DFT results

1. InSn2Te4 [#122]: PET-OMat-S (machine-learned potential) bulk modulus B0 24 GPa
2. Pb3ZnSTeSe2 [Amm2]: PET-OMAD-S (machine-learned potential) bulk modulus B0 29 GPa